At the PET-OMAD-S (machine-learned potential) level, TiNb2Al intermetallic (P4/mmm) shows an elastic constant C44 of 42.29 GPa and a Poisson's ratio (Hill average) of 0.415. According to PET-OMAD-S (machine-learned potential), Li3In2 intermetallic (R-3m) has an elastic constant C44 of 19.59 GPa, a Poisson's ratio (Hill average) of 0.232, a longitudinal speed of sound in a polycrystal of 3.686 km/s, a transverse speed of sound in a polycrystal of 2.178 km/s and an elastic Debye temperature of 272.0 K.